C2NV6 in P-31m
functional: r2SCAN
energy above hull (E_hull): 0.0 meV per atom
E_coh per atom: 6.09 eV atom⁻¹
Fermi-level density of states: 0.46 per eV per atom
Sommerfeld constant without mass enhancement: 9.81 mJ/(mol K²)
volumetric mass density: 5.98 g/cc